[HSE] Sr2Ca2Sn3PbTe8 in C2/m: mean distance from Sn to its 6 nearest neighbours = 3.214 Å, mean distance from Pb to its 6 nearest neighbours = 3.283 Å
[r²SCAN] SmSF in P4/nmm, 300 K: lattice thermal conductivity within one 100 nm grain (a) = 4.1 W/(m K), lattice thermal conductivity within one 100 nm grain (b) = 4.1 W/(m K), lattice thermal conductivity within one 100 nm grain (c) = 3.3 W/(m K)
[r²SCAN] neodymium dioxymonocyanamide (Nd2O2(CN2)) in P-3m1: nearest neighbours (C–N) = 1.23 Å, nearest neighbours (Nd–O) = 2.34 Å
[r²SCAN] HfPdZn in Cmcm: bulk modulus = 152 GPa
[r²SCAN] Ca3PtAl3Sn2 in P-62m: resistivity from phonons at 300 K (in the basal plane) = 25.77 μΩ cm, resistivity from phonons at 300 K (along c) = 31.10 μΩ cm, electron-phonon coupling constant λ = 0.260, electrons' mean free path at 300 K = 11.32 nm
[r²SCAN] chalcopyrite copper gallium selenide in I-42d: electron mass (in the ab plane) = 0.094 m_e, electron mass (along c) = 0.086 m_e
[r²SCAN] Nb2PdPt9 in P4/mmm: mean interband ε2 from 800 to 2500 nm = 54
[r²SCAN] BaGeN2 in Cmce, 600 K: frequency below which heat is carried (50%) = 58 cm-1, frequency below which heat is carried (90%) = 607 cm-1
[r²SCAN] Pd12Cu6Bi in R-3: quadrupole coupling size (Bi) = 79.1 MHz, highest NQR line (Bi) = 13.2 MHz
[GW (G0W0 from r²SCAN)] bismuth copper oxyselenide (BiCuOSe) in P4/nmm: quasiparticle weight at valence top = 0.72, quasiparticle weight at conduction bottom = 0.80
[GGA-PBEsol] Zr3Mn2Zn in P4/mmm: density of states within about 0.2 eV of the Fermi level = 1.056 states/eV per atom, shear modulus (Hill average) = 31.09 GPa, Young's modulus (Hill average) = 86.89 GPa, elastic constant C11 = 242.4 GPa, elastic constant C12 = 98.41 GPa, elastic constant C13 = 100.2 GPa
[r²SCAN] Sc5Co2(311) in C2/c, non-spin-polarized: surface energy = 1.37 J/m²
[r²SCAN + SOC] As5Te7I in Cm (remark: The undoped crystal's own electrons and holes change the coefficient by 10 μV/K or more up to 10¹⁹ per cm³ at 600 K and up to 10²⁰ at 900 K, and the second set's often at heavier doping and lower temperature too. Those values, of which some even have their sign reversed, hang on the gap, and on giving electrons and holes the same relaxation time. r2SCAN usually makes a gap too narrow. HSE06 gives these bands a gap of 0.57 eV): undoped conductivity over relaxation time (best conducting, 300 K) = 0.0073 ×10¹⁸ per Ω m s, undoped conductivity over relaxation time (best conducting, 600 K) = 0.74 ×10¹⁸ per Ω m s, undoped conductivity over relaxation time (best conducting, 900 K) = 3.8 ×10¹⁸ per Ω m s, undoped conductivity over relaxation time (second, 300 K) = 0.0021 ×10¹⁸ per Ω m s, undoped conductivity over relaxation time (second, 600 K) = 0.17 ×10¹⁸ per Ω m s, undoped conductivity over relaxation time (second, 900 K) = 0.80 ×10¹⁸ per Ω m s
[PBEsol+DMFT] Hf2FeIr2CoGa2 in P-4m2, Al_Ga, doped with 25% aluminum: largest lasting moment of a d shell in the paramagnet = 0.604 μB, largest instantaneous moment of a d shell = 1.685 μB
[r²SCAN+D3(BJ)] MgSnCl6 in R-3: lowest optical phonon at the zone centre (negative if imaginary) = 96.43 cm⁻¹, mean electronic relative permittivity = 3.483, long-wavelength refractive index (mean over directions) = 1.866
[r²SCAN] Zr2CrIr2CuAl2 in P-4m2: states at Fermi level with spin-orbit coupling = 0.23 per eV per atom, cohesive energy with spin-orbit coupling = 5.50 eV/atom
[r²SCAN] monoclinic nickel diphosphide(001) in C2/c, top layer P, then Ni, from the bulk band edges: surface ionization energy = 5.45 eV
[r²SCAN] PbY4N3 in P6_3/mmc, neutral V_N: change of the net moment by a vacancy = 0.00 μB
[r²SCAN + SOC] LiAg3Pt2O6 in C2/m: valence spin splitting = 0.00 meV, valence spin splitting coefficient α = 0.00 eV Å, conduction spin splitting = 0.00 meV, conduction spin splitting coefficient α = 0.00 eV Å
[CHGNet 0.3.0 (machine-learned potential)] NbAgCo3Ni in R3m: lowest optical phonon at the zone centre (negative if imaginary) = -83.62 cm⁻¹
[HSE] haidingerite (CaHAsO4·H2O), Ca_i (remark: further charges may be stable): transition level above valence band (+2/0) = 3.66 eV, transition level below conduction band (+2/0) = 2.62 eV
[r²SCAN] Y2RuGa6 in P-3m1: plasma frequency = 3.54 eV, rms Fermi velocity = 3.73 ×10⁵ m/s, resistivity times mean free path = 16.3 ×10⁻¹⁶ Ω m², lowest plasma frequency = 3.31 eV, highest plasma frequency = 3.96 eV, resistivity times mean free path along best axis = 12.2 ×10⁻¹⁶ Ω m²
[r²SCAN with HSE06 band edges] Ca4SiN4 in P2_1/c, Si_i (remark: further charges may be stable): unpaired electrons (charge +4) = 0.00, unpaired electrons (charge +3) = 1, unpaired electrons (charge +2) = 0.00, unpaired electrons (charge +1) = 1, unpaired electrons (charge -1) = 1
[r²SCAN+rVV10] Fm-3m NaBr(100) on R3m GeTe(11-20): work of separation = 0.275 J/m², shortest distance across = 3.27 Å, interface dipole = -0.135 eV